| formula | symmetry | method | result |
|---|---|---|---|
| FeCo4Ga | P3m1, no. 156 | r²SCAN, harmonic, at constant volume | Cv (r2SCAN, harmonic, T = 298 K) 137.4 J/(mol K) |
| CaGa2Te4 | Cccm, no. 66 | r²SCAN+rVV10 | constant-volume heat capacity (Cv, 50 K) 81.2 J/(mol K); constant-volume heat capacity (Cv, 100 K) 133.7 J/(mol K); constant-volume heat capacity (Cv, 200 K) 161.7 J/(mol K); constant-volume heat capacity (Cv, 298 K) 168.7 J/(mol K); constant-volume heat capacity (Cv, 600 K) 172.9 J/(mol K); constant-volume heat capacity (Cv, 1000 K) 174.3 J/(mol K) |